[r2SCAN] CuCaSi (space group No. 194): elastic constant (C11) = 132 GPa, elastic constant (C12) = 62.6 GPa, elastic constant (C13) = 49.0 GPa, elastic constant (C33) = 71.8 GPa, elastic constant (C44) = 38.2 GPa
[r2SCAN] Y3PSe2 (space group No. 71): field gradient Vzz (P) = 1.64 ×10²¹ V/m², field gradient's asymmetry (P) = 0.29, field gradient Vzz (Se) = -2.61 ×10²¹ V/m², field gradient's asymmetry (Se) = 0.51
[r2SCAN] Cu2PO5H (space group No. 14), absolute temperature 300 K: cubic forces at classical thermal displacements percent of harmonic = 16
[r2SCAN+rVV10] Y4Sr2Sb3N2 (space group No. 139): mean Bader charge (Sr) = 1.40 e, mean Bader charge (Y) = 1.74 e, mean Bader charge (Sb) = -1.97 e, mean Bader charge (N) = -1.94 e
[r2SCAN+rVV10] IrCo3Te8 (space group No. 12): bulk modulus = 56 GPa
[HSE06] TaCoSr2O6 (space group No. 225), N_O: transition level above valence band (+1/0) = 1.54 eV, transition level below conduction band (+1/0) = 2.44 eV, transition level above valence band (0/-1) = 1.84 eV, transition level below conduction band (0/-1) = 2.14 eV
[r2SCAN+rVV10] C17H14N2O (space group No. 2): mean Bader basin volume (C) = 10.3 Å³, mean Bader basin volume (H) = 6.5 Å³, mean Bader basin volume (O) = 15.2 Å³, mean Bader basin volume (N) = 17.0 Å³
[r2SCAN] Pr5As2O10Cl (space group C2/m): hole mass (along c) = 2.9 m_e, hole mass (normal to the bc plane) = 7.4 m_e, hole mass (along b) = 7.8 m_e
[r2SCAN] Pt5MnSi (space group No. 123): volume = 15 Å³/atom
[r2SCAN+rVV10] Ho2Te3(102) (space group No. 70): surface energy = 0.6 J/m2
[r2SCAN] LiCaYS3 (space group C2/m): mean Bader charge (Li) = 0.89 e, mean Bader charge (Ca) = 1.55 e, mean Bader charge (Y) = 2.02 e, mean Bader charge (S) = -1.49 e
[LDA] Sn3As4 (space group No. 215), under an applied pressure of 2 GPa: theoretical band gap = 0.4 eV
[r2SCAN] LaO3(001) (space group No. 63), 8.3 Å thick film: surface ionization energy = 4.4 eV
[r2SCAN+rVV10] Fr3Rb2O8 (space group No. 12): states at the Fermi level per eV per atom of its element (O 2p) = 0.94
[r2SCAN+U] NiAgNa2F6 (space group No. 14): energy above hull = 15 meV/atom, density = 4.33 g/cm³
[r2SCAN] huntite-type TbGa3B4O12: volume = 10 Å³/atom
[r2SCAN] In3Au2Sr2 (space group No. 12): field gradient Vzz (Sr) = -3.51 ×10²¹ V/m², field gradient's asymmetry (Sr) = 0.97, quadrupole coupling size (Sr) = 25.9 MHz, highest NQR line (Sr) = 3.96 MHz
[r2SCAN] Ag6Zn2Al (space group C2/c): field gradient Vzz (Zn) = 0.94 ×10²¹ V/m², field gradient's asymmetry (Zn) = 0.56, quadrupole coupling size (Zn) = 2.78 MHz, highest NQR line (Zn) = 0.791 MHz, field gradient Vzz (Al) = 0.22 ×10²¹ V/m², field gradient's asymmetry (Al) = 0.77
[r2SCAN] Pd9Ni2MgTe2 (space group No. 99): density = 10.06 g/cm³, energy above competing phases = 71 meV/atom, cohesive energy = 3.99 eV/atom
[r2SCAN+rVV10] IrMgAs2Se6 (space group No. 4): density = 6.49 g/cm³, energy above competing phases = 77 meV/atom, cohesive energy = 3.62 eV/atom
[HSE06] CrRbF5 (space group No. 26): sizes of the largest moments within atomic spheres (Cr) = 1.60 μB
[HSE06] MgEuK2Sb2 (space group No. 26): theoretical band gap = 1.0 eV
[r2SCAN+U shifted to the HSE06 gap] TlFeTeO6 (space group P-31c): theoretical onset above band gap = 0.77 eV, onset of direct absorption at 10 per μm = 3.41 eV, direct absorption at 589 nm = 0.075 per μm, efficiency of an ideal solar cell 0.5 μm thick by direct absorption = 8.1 %
[r2SCAN] Nb4Ta3Zr (space group No. 123): formation energy = 0.1 eV/atom
[r2SCAN] AlV7 (space group No. 65): formation energy = -0.1 eV/atom
[PBEsol] CrGe2 (space group No. 139): net magnetic moment = 0.0 μB/atom
[r2SCAN] Sn4Ni2Co2VNb3 (space group No. 35): largest atomic moment = 1.88 μB, magnetisation = 0.11 T, size of the spin polarisation at Fermi level = 73 %, lead of parallel spins over the best other order = 13 meV per magnetic atom
[r2SCAN] Nd4Si2O7Se3 (space group No. 141), absolute temperature 300 K: lattice thermal conductivity within one 100 nm grain (a) = 1.2 W/(m K), lattice thermal conductivity within one 100 nm grain (b) = 1.2 W/(m K), lattice thermal conductivity within one 100 nm grain (c) = 0.95 W/(m K)
[PET-MAD-S 1.6 (machine-learned potential)] AlAgTaTi (space group No. 47): lowest optical phonon at the zone centre (negative if imaginary) = 120.9 cm⁻¹
[r2SCAN] In2Mg2SrBa2 (space group No. 166): energy above hull = 44 meV/atom, cohesive energy = 2.37 eV/atom, density = 4.32 g/cm³
[r2SCAN+rVV10] Rb6OSI2 (space group Fm-3m): mean Bader charge (Rb) = 0.79 e, mean Bader charge (O) = -1.52 e, mean Bader charge (S) = -1.53 e, mean Bader charge (I) = -0.85 e
[r2SCAN+rVV10] Fm-3m TbAs(100) on Immm Na2PtO2(001), fit 2 (remark: this method failed a lab check: work of separation): work of separation = 0.631 J/m²